First-principles data

According to HSE06 with spin–orbit coupling, p-type conduction in monoclinic B5H2InO10 (C2, monoclinic) (remark: The holes are so heavy that they may hop rather than move in bands, which the calculation assumes) has a Seebeck coefficient at 600 K (doping 1e+18 per cm³) of 832 μV/K, a Seebeck coefficient at 600 K (doping 1e+19 per cm³) of 633 μV/K, a Seebeck coefficient at 600 K (doping 1e+20 per cm³) of 435 μV/K and a Seebeck coefficient at 600 K (doping 1e+21 per cm³) of 235 μV/K.
At the r2SCAN+rVV10 level, orthorhombic tin monoselenide (Fmm2, orthorhombic) shows a states at the Fermi level of 0.044 per eV per atom.
According to r2SCAN+rVV10, monoclinic HfSeTe (P21/m, monoclinic) has an interband ε2 (0.5 eV) of 0.17, an interband ε2 (0.75 eV) of 0.46, an interband ε2 (1 eV) of 1.1, an interband ε2 (1.25 eV) of 4.0, an interband ε2 (1.5 eV) of 13 and an interband ε2 (2 eV) of 20.
At the r2SCAN+rVV10 level, monoclinic PtSe4Sn (P2/m, monoclinic) shows an energy above hull of 13 meV/atom, a cohesive energy of 3.86 eV/atom, a density of 7.34 g/cm³ and a formation energy with spin-orbit coupling of -0.453 eV/atom.
According to r²SCAN, monoclinic ErMo2O9Sb (C2/c, monoclinic) has an elastic constant (C11) of 139 GPa, an elastic constant (C12) of 44.5 GPa, an elastic constant (C13) of 31.6 GPa, an elastic constant (C22) of 83.7 GPa, an elastic constant (C23) of 36.8 GPa and an elastic constant (C33) of 75.5 GPa.
At the r2SCAN+rVV10 level, monoclinic C18H12N6O4Zn (C2, monoclinic) shows an electrons per atom (filled shells, N 2p) of 3.4, a band centre from the valence band top (filled shells, N 2p) of -5.06 eV, an electrons per atom (filled shells, H 1s) of 0.7 and a band centre from the valence band top (filled shells, H 1s) of -6.12 eV.
At the r2SCAN+U level, monoclinic cobalt metagermanate (C2/c, monoclinic) (at T = 600 K) shows a lattice thermal conductivity (a) of 3.9 W/(m K), a lattice thermal conductivity (b) of 3.7 W/(m K) and a lattice thermal conductivity (c) of 5.5 W/(m K).
At the r²SCAN level, a (0001)-oriented hexagonal BPt2Y surface (P6222, hexagonal) shows a work function of 4.2 eV.
According to r²SCAN, rhombohedral CuInPd2Sc4 (R-3m, rhombohedral) has a field gradient Vzz (Pd) of -0.46 ×10²¹ V/m², a field gradient's asymmetry (Pd) of 0.00, a quadrupole coupling size (Pd) of 7.28 MHz, a highest NQR line (Pd) of 2.18 MHz, a field gradient Vzz (Cu) of 1.23 ×10²¹ V/m² and a field gradient's asymmetry (Cu) of 0.00.
At the r²SCAN level, orthorhombic In3Ti2Zr2 (Cmmm, orthorhombic) shows a largest spin moment within a sphere of 1.12 μB.
According to r²SCAN, Zr2Nb4Al3C3 (C2/c) has a nearest neighbours (Nb–C) of 2.15 Å, a nearest neighbours (Zr–C) of 2.34 Å and a nearest neighbours (Al–Al) of 2.77 Å.
According to HSE06, monoclinic C8H8CuN2O6 (P21/c, monoclinic) has a calculated band gap of 4.5 eV.
At the r2SCAN+rVV10 level, AlAsS4 (I222) shows a gap slope with pressure of -191 meV/GPa, a calculated gap slope with log volume of 2.16 eV, a calculated least direct gap slope with log volume of 0.47 eV and a hydrostatic bulk modulus of 11.3 GPa.
According to r²SCAN, LaSb5O12 (R-3m) has an isochoric specific heat at 298 K of 0.362 J/(g K).
According to r2SCAN+rVV10 with HSE06 band edges, the V_Sb defect in monoclinic AgCaSbTe3 (P21/m, monoclinic) (defect formation energy minimized over growth conditions) (remark: further charges may be stable) has a formation energy with Fermi level in mid gap of 0.14 eV.
At the r2SCAN with hybrid band edges level, a-Si0.9B0.1O1.95 on top of 4H-SiC (remark: a learned potential made the glass) shows a hole barrier of 3.745 eV.